First-principles data

crystal	space group	system	functional	remark	result
CaBiF5	C2/c	-	r²SCAN	-	average QTAIM atomic volume of Ca 12.3 Å^3; average QTAIM atomic volume of Bi 18.2 Å^3; average QTAIM atomic volume of F 18.4 Å^3
C₁₈H₃₀N₈NiO₁₀	P1̄	-	r2SCAN+rVV10 shifted to the HSE06 gap	-	n_∞ 1.75; optical permittivity ε_opt 3.08; refractive index at 589 nm 1.82; double refraction at long wavelengths 0.462; optical birefringence at 589 nm 0.567; constringence 15
AgInBi	Immm	-	r2SCAN+rVV10	-	bismuth electric field gradient (V_zz) 17.7 ×10²¹ V/m²; η_Q(Bi) 0.14; unsigned quadrupole coupling constant (QCC) of Bi 180 MHz; Bi NQR frequency ν_NQR (highest line) 30.0 MHz
Yb5Pd2	C2/c	-	r²SCAN	-	G 19.7 GPa; Young modulus 51.0 GPa; Poisson's ratio 0.29; mass per unit volume 9.37 g cm⁻³; hydrostatic bulk modulus 40.5 GPa; universal elastic anisotropy index 0.43
Sn₂MnZr₆	P6̄2m	-	r²SCAN	-	net magnetic moment μ 0.30 Bohr magnetons per atom
Au₃V₄Nb₂C₃	C2/c	-	r²SCAN	-	ρ × λ (worst axis) 19.8 ×10⁻¹⁶ Ω m²
CaTeO₄	P2/c	-	PET-OMat-S (machine-learned potential)	-	lowest zone-center optical phonon frequency (negative if imaginary) 105.3 cm-1
beta-Si₃N₄	P6₃/m	C–O complex (C_Si–Oᵢ)	PBE0	C_Si–O_i(-4) can rearrange into a lower defect; some electrons of C_Si–O_i(-4) may be the host's own; C_Si–O_i(-4) may not be converged; C_Si–O_i can rearrange into a lower defect	E(-2/-4) - E_VBM 5.66 eV
NaEuTiNbO6F	Imma	-	r²SCAN	-	sodium electric field gradient (V_zz) -1.01 ×10²¹ V/m²; η_Q(Na) 0.32; unsigned quadrupole coupling constant (QCC) of Na 2.53 MHz; Na NQR frequency ν_NQR (highest line) 1.29 MHz; titanium electric field gradient (V_zz) 4.25 ×10²¹ V/m²; η_Q(Ti) 0.44
HgSnBi2	Fm-3m	on the lattice of CdSnBi2	HSE	-	electronic DOS in a window of about ±0.2 eV centered on the Fermi energy 0.472 states/eV per atom; average Fermi velocity 10.73 10⁵ m/s
27R-SiC	-	substitutional Ti impurity at the Si site, Wyck. 3a, frac. coords. 0 0 0.3, most defect-favoring growth limit	r2SCAN with HSE06 band edges	-	formation energy E_f of the defect with charge 0 for a Fermi level at the top of the valence band 2.24 eV; formation energy E_f of the defect with charge -1 for a Fermi level at the top of the valence band 5.41 eV; formation energy E_f of the defect with charge -2 for a Fermi level at the top of the valence band 8.95 eV
YBO2Te	Cmc21	-	r²SCAN	-	B/G ratio 2.41; compressional wave velocity 4.11 km/s; transverse elastic wave velocity v_t 2.12 km/s; mean sound velocity v_m 2.38 km/s; Debye temperature 256 K; minimum lattice thermal conductivity 0.61 W/mK
W₂B₃	Imm2	-	r²SCAN	-	G 242 GPa; Young modulus 587 GPa
PuNiAcS₄	P1̄	-	r²SCAN	-	size of the spin moment per nickel atom with spin-orbit interaction included 0.98 μB; size of the spin moment per plutonium atom with spin-orbit interaction included 4.34 μB
Ag₂MgGeTe₄	I4̄2m	-	GGA-PBEsol	-	atomic volume 31.1 A^3/atom
Sc3Hf5P8	R-3m	-	r²SCAN	-	Im ε_inter at ħω = 0.5 eV 27; Im ε_inter at ħω = 0.75 eV 10; Im ε_inter at ħω = 1 eV 6.8; Im ε_inter at ħω = 1.25 eV 6.1; Im ε_inter at ħω = 1.5 eV 6.0; Im ε_inter at ħω = 2 eV 7.1
GaZn₃Rh₄	I4/mmm	-	r²SCAN	-	formation energy -0.57 eV/atom
RhScSi₂	Pnma	-	r2SCAN + SOC	The undoped crystal's own electrons and holes change the coefficient by 10 μV/K or more up to 10²¹ per cm³ at 300 K, up to 10²¹ at 600 K and up to 10²¹ at 900 K, and the second set's often at heavier doping and lower temperature too. Those values hang on the overlap, and on giving electrons and holes the same relaxation time. HSE06 gives these bands no gap	undoped conductivity σ along lattice vector c divided by scattering time τ at room temperature 30 ×10¹⁸ per Ω m s; undoped conductivity σ along lattice vector c divided by scattering time τ at 600 K 30 ×10¹⁸ per Ω m s; undoped conductivity σ along lattice vector c divided by scattering time τ at 900 K 30 ×10¹⁸ per Ω m s
Sc4FeCu	P4/mmm	-	r²SCAN	-	G 29.1 GPa; Young modulus 76.5 GPa; Poisson's ratio 0.31; mass per unit volume 4.17 g cm⁻³; hydrostatic bulk modulus 68.4 GPa; universal elastic anisotropy index 0.59
MnCoIrGa	F-43m	-	r²SCAN	-	Ga 4s orbital occupancy per atom 1.2; gallium 4s band centre (filled states only, Fermi level at zero) -7.87 eV; Ga 4p orbital occupancy per atom 2.6; gallium 4p band centre (filled states only, Fermi level at zero) -4.32 eV
BaTeI	Immm	-	GGA-PBEsol	-	computed lowest direct band-gap energy E_dir 0.952 eV
Cu₃Ca₄Si	Pmm2	-	r²SCAN	-	silicon electric field gradient (V_zz) 2.88 ×10²¹ V/m²; η_Q(Si) 0.04
glaserite-type V₂TmK₃O₈	-	-	r²SCAN	-	frequency of the most intense IR-active phonon 763 cm-1; integrated IR intensity (strongest peak) 6146 km/mol; sum of infrared (IR) band intensities 10784 km/mol; highest LO frequency of the IR-active modes 1011 cm-1
LiNbGa2	P4/mmm	(211) surface	GGA-PBEsol	-	vacuum work function 3.93 eV
Bi₂Ba₂O₂Te₃	C2/m	-	r²SCAN	-	lowest zone-center optical phonon frequency (negative if imaginary) 46.51 cm-1; ε_∞ (isotropic average) 10.20; long-wavelength refractive index n_∞ averaged over polarisation directions 3.194
Zn₃Mg₂S₂Se₃	R3m	-	GGA-PBEsol	-	lowest zone-center optical phonon frequency (negative if imaginary) 31.66 cm-1
PtAs	P3̄m1	-	r²SCAN	-	Im ε_inter at ħω = 0.5 eV 37; Im ε_inter at ħω = 0.75 eV 29; Im ε_inter at ħω = 1 eV 24; Im ε_inter at ħω = 1.25 eV 20; Im ε_inter at ħω = 1.5 eV 16; Im ε_inter at ħω = 2 eV 18
Bi₆ZnBa₂	C2/m	-	r2SCAN+rVV10	-	free-carrier plasma frequency 4.36 eV; v_F,rms 7.07 ×10⁵ m/s; ρ·λ 19.4 ×10⁻¹⁶ Ω m²; min. plasma freq. 3.28 eV; highest plasma frequency ω_p in any direction 4.96 eV; ρλ along the most favorable axis 15.9 ×10⁻¹⁶ Ω m²
Cs2CaMn2Te4	C2/m	-	r²SCAN	not the ground state; doubtful	average electron effective mass 4.17 m0
F-43m ScNiSb(100) on I-42m Cu2HgSiTe4(001)	-	-	r2SCAN+rVV10 with HSE06 band edges	-	valence band offset E_v(ScNiSb) − E_v(Cu₂HgSiTe₄) 0.682 eV; conduction band offset E_c(ScNiSb) − E_c(Cu₂HgSiTe₄) 0.348 eV
CuCoYGe₂	I4̄m2	-	r²SCAN	-	saturation magnetisation μ_0M_s 0.23 T; degree of spin polarisation at the Fermi energy -9 %
InHf₂	I4/mcm	-	r2SCAN+rVV10	-	mass per unit volume 11.86 g cm⁻³; energy above the lowest-energy combination of other phases 118 meV/atom; crystal binding energy relative to isolated atoms 5.46 eV/atom; density of states at the Fermi energy 0.80 per eV per atom